First-principles data

* hexagonal manganese gallium aluminum nitride (Mn4GaAlN2) (No. 187): optPBE-vdW cell volume 87.29 Å³, number of formula units Z 1, volume per atom 10.91 Å³
* Hg3AsClI2 (Pm): PET-MAD-S 1.6 (machine-learned potential) cell volume (Z = 1) 233.9 Å³
* Nb3MoS8 (R3m): DFT (LDA) cell volume (hexagonal axes) 636.7 Å³, number of atoms in the cell 36, volume per atom 17.69 Å³
* cubic barium strontium silicide (BaSrSi) (No. 216): DFT (r2SCAN) cell volume (Z = 4) 481.7 Å³, volume per atom 40.14 Å³
* YSb2O4Cl (P4/mmm): BLYP+U cell volume 136.4 Å³, number of atoms in the cell 8
* trigonal GaLaTeO6 (No. 149): hybrid DFT (HSE06) cell volume 119.9 Å³, number of atoms in the cell 9, volume per atom 13.32 Å³
* monoclinic intermetallic Li6Ba2Mg (No. 12): r2SCAN+rVV10 cell volume (Z = 2) 555.5 Å³, volume per atom 30.86 Å³
* SnGe (P63/mmc): DFT (LDA) cell volume 92.34 Å³, number of atoms in the cell 4